[MN15-L] ordered In₀.₂₅Al₀.₇₅As [Pmm2]: computed bandgap = 1.6 eV
[DFT (PBEsol)] Y2In2S [R-3m], +2% biaxial strain in the (0001) plane: computed bandgap = 0.0 eV
[HISS+SOC] HgN₆ [C2], on the lattice of ZnN6: computed bandgap = 4.0 eV
[HSE06 hybrid DFT] Ta₂CrIr [P4/mmm], at 16 GPa: computed bandgap = 0.0 eV
[optB88-vdW] Sr2ZnPAs [Cmc21], (100) surface, 4.2 Å film: computed bandgap = 0.2 eV
[r2SCAN+D3(BJ)] ZnN₆ [P2₁/c], +0.5% biaxial strain in the (100) plane: computed bandgap = 3.9 eV
[HSE06 hybrid DFT] Ba₃P₂O₂Se₆ [P3̄m1]: computed bandgap = 2.0 eV
[HSE06 hybrid DFT] Ba₂Bi₂CuMgF₁₄ [C2/c]: computed bandgap = 4.8 eV
[r2SCAN meta-GGA] NaInTa(PO₄)₃ [R3c]: computed bandgap = 3.8 eV
[SCAN+rVV10] ordered In₀.₈Al₀.₂N [R3m]: computed bandgap = 0.2 eV
[HSE06 hybrid DFT] MgSc₂O₄ [Cmcm]: computed bandgap = 4.6 eV
[HSE12s] ordered CdS₀.₅Se₀.₅ [R3̄m]: computed bandgap = 0.7 eV
[HSEsol] CsBe(SO4)F [P213]: computed bandgap = 8.3 eV
[r2SCAN+rVV10] Rb₃KCaCl₆ [R3̄c]: computed bandgap = 5.8 eV
[r2SCAN+rVV10] C₂H₅FeN₂O₃S [C2/c]: computed bandgap = 1.8 eV
[HSE06 hybrid DFT] AuInZrTe₃ [Cmcm]: computed bandgap = 0.0 eV
[HSE06 hybrid DFT] Na₃O(N₃) [P4/mbm]: computed bandgap = 3.5 eV
[HSE06 hybrid DFT] K₂NiTe₂ [Immm]: computed bandgap = 1.3 eV
[HSE06 hybrid DFT] CsMgAlF₆ [Imma]: computed bandgap = 9.3 eV
[HSE12] AgPd₃Zn₂Si₄ [C2]: computed bandgap = 0.0 eV
[r2SCAN meta-GGA] LiTiIrSi [F4̄3m]: computed bandgap = 1.2 eV
[HSE06 hybrid DFT] SrLa₂Te₄ [Imma]: computed bandgap = 1.5 eV
[HSEsol] Mg2Pt10As3P [C2]: computed bandgap = 0.0 eV
[vdW-DF-cx] Ag₂PdO₂ [Immm]: computed bandgap = 0.0 eV
[r2SCAN+U+rVV10] CsWBr₆ [C2/c]: computed bandgap = 1.1 eV
[B3PW91] beta-HfMo₂O₈: computed bandgap = 4.7 eV
[HSE06 hybrid DFT] CrTa2O6 [P42/mnm]: computed bandgap = 1.0 eV
[HSE06 hybrid DFT] CaFe₃F₉ [P2₁/m]: computed bandgap = 1.6 eV
[TASK] TaAl8 [I4/mmm]: computed bandgap = 0.0 eV
[HSE06 hybrid DFT] GeS [Cmcm]: computed bandgap = 0.7 eV [experiment: GeS (orthorhombic, Pnma): band gap = 1.74 eV (4.2 K)]
[HSE06 hybrid DFT] BaAgMgF₇ [P2₁/c]: computed bandgap = 2.9 eV
[HSE06 hybrid DFT] Gd2S3 [Pnma]: computed bandgap = 1.5 eV [experiment: Gd2S3 (phase not stated): band gap = 2.55 eV]